Calculations on R-3m CuRhO2(10-14) on Cmcm CaSO4(100) with r2SCAN+rVV10 with HSE06 band edges yield a ΔE_v (CuRhO2 relative to CaSO4) of 2.39 eV and a ΔE_c (CuRhO2 relative to CaSO4) of -3.54 eV.
With HSE06 hybrid DFT, we obtain for monoclinic AgBr5 in P21/m, #11 a calculated band gap of 2.40 eV.
With r2SCAN+rVV10 shifted to the HSE06 gap, we obtain for HgNp2Cl6 in C2/m a long-wavelength index of refraction of 1.83, a high-frequency dielectric constant ε_∞ of 3.35, a refractive index at 589 nm of 1.87, a long-wavelength birefringence of 0.050, a birefringence value (Δn) at λ = 589 nm of 0.053 and an Abbe number of 26.
With r2SCAN+rVV10, we obtain for Cu2SiTe4 in P-42m a Drude plasma energy ħΩ_p of 3.44 eV, an rms Fermi velocity ⟨v_F²⟩^(1/2) of 4.22 ×10⁵ m/s, a ρλ of 19.1 ×10⁻¹⁶ Ω m², a lowest free-carrier plasma energy of 3.32 eV, an ω_p,max of 3.68 eV and a ρ_0λ along the best axis of 16.5 ×10⁻¹⁶ Ω m².
With WC, we obtain for a neutral Hf-on-Ti antisite in HfZr2TiN4 in P3m1 (32-atom cell, from the pure elements) (remark: doubtful: it includes the strain energy of another functional's geometry) a formation enthalpy of -0.50 eV.
Calculations on ZrNF in P21/c with r2SCAN meta-GGA yield a single-crystal elastic constant C44 of 59.8 GPa, a single-crystal elastic constant C55 of 45.1 GPa, a single-crystal elastic constant C66 of 55.7 GPa, a single-crystal elastic constant C15 of 45.0 GPa, a single-crystal elastic constant C25 of 9.7 GPa and a single-crystal elastic constant C35 of -27.2 GPa.
With r2SCAN meta-GGA, we obtain for the TiGe2/InAlAs2(110) metal-semiconductor junction an interfacial energy γ of 0.89 J m-2.
Calculations on hole transport in triclinic CaB4O6F2 in P-1, #2 with r2SCAN+SOC (remark: The holes are so heavy that they may hop rather than move in bands, which the calculation assumes) yield a Seebeck coefficient α for a doping density of 1e+18/cm³ at 600 K of 822 μV/K, a Seebeck coefficient α for a doping density of 1e+19/cm³ at 600 K of 624 μV/K, a Seebeck coefficient α for a doping density of 1e+20/cm³ at 600 K of 425 μV/K and a Seebeck coefficient α for a doping density of 1e+21/cm³ at 600 K of 221 μV/K.
With r2SCAN meta-GGA, we obtain for hexagonal Ga5O7(OH) in P63mc, #186 a Pugh ratio (K/G) of 2.38, a longitudinal acoustic velocity of 7.14 km/s, a transverse acoustic velocity of 3.71 km/s, a mean sound speed of 4.15 km/s, a θ_Debye of 583 K and a κ_min of 1.8 W/m·K.
With r2SCAN with HSE06 band edges, we obtain for the Zr2Pd/ZnTe(001) metal-semiconductor junction (remark: this method failed its lab check) an E_c − E_F at the interface of 1.12 eV and an E_F − E_v at the interface of 0.84 eV.
Calculations on orthorhombic EuLuCuS3 in Cmcm, #63 with r2SCAN meta-GGA yield a hull distance of 0.0 meV/atom, an atomization energy per atom of 5.12 eV/atom and a density ρ of 6.56 g/cc.
With HSE06 hybrid DFT, we obtain for Cs2CrCl4F2 in C2/m a largest unsigned sphere-projected magnetic moment among chromium sites of 1.68 Bohr magnetons.